Computed values

Pt(001) on Sr-ended SrHfO3(010) (orthorhombic perovskite structure)
functional: r2SCAN+rVV10
spacing: 2.38 Å

Al2 Ge1 La6 S14 (P3)
functional: r²SCAN
highest phonon frequency: 500 cm-1
highest longitudinal phonon frequency at gamma: 495 cm-1
mean phonon frequency: 203 cm-1
Debye temperature of the mean phonon frequency: 389 K
widest phonon gap: 43 cm-1
zero point energy: 37.7 meV/atom

Cu1 Fr2 H3 (C2/c)
functional: r²SCAN
hole mass (at 18° from the normal to the ab plane): 1.6 m_e
hole mass (along b): 4.4 m_e
hole mass (at 18° from a): 4.5 m_e

Fm-3m TiN(100) on P-3m1 SrZn2P2(0001)
functional: r2SCAN+rVV10
shortest distance across: 2.21 Å
interface dipole: -1.07 eV

Li6TePo2 (Immm)
functional: optB86b-vdW
remark: doubtful: it includes the strain energy of another functional's geometry
formation energy: -0.94 eV/atom

Y3In3HfTe8 (R-3m)
functional: r2SCAN+rVV10
states at the Fermi level per eV per atom of its element (Y 4d): 0.11
states at the Fermi level per eV per atom of its element (In 5s): 0.015
states at the Fermi level per eV per atom of its element (In 5p): 0.009
states at the Fermi level per eV per atom of its element (Hf 5d): 0.24
states at the Fermi level per eV per atom of its element (Te 5s): 0.001
states at the Fermi level per eV per atom of its element (Te 5p): 0.015

Al1 Ga2 P1 Te3 (Cm)
functional: r2SCAN+SOC
formation energy: -0.45 eV/atom

Sc8CP3Te4 (R-3m)
functional: r²SCAN
unscreened plasma energy of free electrons: 2.98 eV
least unscreened plasma energy over polarisations: 1.80 eV
lowest plasmon: 17.21 eV
sunlight absorbed by an opaque piece: 62 %
daylight through a 10 nm film: 42 %
width of hyperbolic range: 0.24 eV